Calculated properties

Within a thermal average over PBEsol's bands (fitted to HSE06's, with spin-orbit coupling), SiC (carborundum) (space group P-3m1) (carriers: holes) is found to have a hole conductivity effective mass (HSE06 bands) of 1.014 m_0.